Computed values

We ran Boltzmann equation in r²SCAN+U on popovite (Cu5O2(AsO4)2) (temperature: 300) and found that its mean relative phonon linewidth at room temperature (r2SCAN+U) is 4.1 % and its wave-like tunneling fraction of the lattice thermal conductivity at room temperature from the Boltzmann transport equation with r2SCAN+U is 18.00 %.